At the PBE+D3(BJ) level, otavite (CCdO3) (R-3c, #167) shows a volume of the conventional unit cell (hexagonal axes, 30 atoms) of 353.1 Å³ and a volume per atom of 11.77 Å³. According to SevenNet-0 (machine-learned potential), O8RuTaZr2 (Imm2, #44) has a volume of the conventional unit cell (24 atoms) of 298.8 Å³. According to MACE-MPA-0 (machine-learned potential), Pb2TiSnO6 (Fm-3m) has a volume of the conventional unit cell of 530.6 Å³ and a number of atoms in the cell of 40. According to DFT (PBEsol), AlIn3P3Sb (R3m, #160) has a volume of the conventional unit cell (hexagonal axes) of 628.8 Å³ and a number of formula units Z of 3.